{"formula": "MgBeZnTe3", "sg": "P3m1", "case": "(11-20) surface, 10.6 Å film", "xc": "r2SCAN", "surface electron affinity [eV]": 3.25}
{"formula": "IrSbS", "sg": "Pca21", "xc": "r2SCAN+rVV10", "bulk modulus [GPa]": 160}
{"formula": "Ag2CuF4", "sg": "I4/mmm", "xc": "r2SCAN+U", "volume [Å³ per atom]": 13.8}
{"formula": "Na2Ta4O11", "sg": "R-3c", "case": "C on O's site, site 18e at 0.75 0 0.25, in the growth that favours it most", "xc": "r2SCAN with HSE06 band edges", "formation energy with Fermi level at valence band top (charge +4) [eV]": -7.77, "formation energy with Fermi level at valence band top (charge +3) [eV]": -4.89, "formation energy with Fermi level at valence band top (charge +2) [eV]": -2.42, "formation energy with Fermi level at valence band top (charge -1) [eV]": 7.43, "formation energy with Fermi level at valence band top (charge -2) [eV]": 10.60}
{"formula": "LaZn2Al3", "sg": "C2/m", "xc": "r2SCAN", "volume [Å³ per atom]": 19.4}
{"formula": "wurtzite gallium mononitride", "case": "Al-for-Ga substitution complexed with an O-for-N substitution", "xc": "HSE06", "binding energy (positive if they attract) (Al_Ga(0) + O_N(+1) → Al_Ga–O_N(+1)) [eV]": 0.07}
{"formula": "Mg2CoV2O8", "sg": "Cmce", "xc": "r2SCAN+U", "rms displacement along one axis at 0 K (Mg) [Å]": 0.051, "rms displacement along one axis at 0 K (Co) [Å]": 0.041, "rms displacement along one axis at 0 K (V) [Å]": 0.036, "rms displacement along one axis at 0 K (O) [Å]": 0.056}
{"formula": "BaCa(CO3)2", "sg": "P21/m", "case": "electrons", "xc": "HSE06 + SOC", "highest power factor over relaxation time (300 K) [×10¹⁰ W/(m K² s)]": 12, "highest power factor over relaxation time (600 K) [×10¹⁰ W/(m K² s)]": 23, "highest power factor over relaxation time (900 K) [×10¹⁰ W/(m K² s)]": 29}
{"formula": "Cd2Zn3S5", "sg": "R3m", "xc": "r2SCAN", "formation energy [eV per atom]": -0.90}
{"formula": "F-43m NbFeSb(100)/Fm-3m MgO(100)", "xc": "r2SCAN+rVV10 with HSE06 band edges", "valence offset (film less substrate) [eV]": 2.64, "conduction offset (film less substrate) [eV]": -2.80}
{"formula": "LiTlCdSe3", "sg": "Cm", "xc": "r2SCAN+rVV10", "distance to the next valence band [eV]": 0.00}
{"formula": "Y6InP2Se3", "sg": "C2/m", "xc": "r2SCAN", "band centre from the Fermi level (filled shells, P 3p) [eV]": -3.27, "electrons per atom (filled shells, Se 4p)": 4.7, "band centre from the Fermi level (filled shells, Se 4p) [eV]": -4.62}
{"formula": "KInGeO4", "sg": "P21/m", "xc": "r2SCAN shifted to the HSE06 gap", "onset of direct absorption at 1 per μm [eV]": 3.76, "computed onset above band gap [eV]": 0.06, "onset of direct absorption at 10 per μm [eV]": 5.08, "direct absorption at 589 nm [per μm]": 0.00, "efficiency of an ideal solar cell 0.5 μm thick by direct absorption [%]": 0.4}
{"formula": "Sr4P2IBr", "sg": "R-3m", "xc": "r2SCAN + SOC", "valence spin splitting [meV]": 0.00, "valence spin splitting coefficient α [eV Å]": 0.00, "conduction spin splitting [meV]": 0.00, "conduction spin splitting coefficient α [eV Å]": 0.00}
{"formula": "LaZrTaN3", "sg": "P21/m", "xc": "r2SCAN", "states at the Fermi level per eV per atom of its element (La 5d)": 0.20, "states at the Fermi level per eV per atom of its element (La 4f)": 0.086, "states at the Fermi level per eV per atom of its element (Zr 4d)": 0.36, "states at the Fermi level per eV per atom of its element (Ta 5d)": 0.67, "states at the Fermi level per eV per atom of its element (N 2p)": 0.11}
{"formula": "Ba8In2Bi", "sg": "C2/m", "xc": "r2SCAN", "formation energy [eV per atom]": -0.50}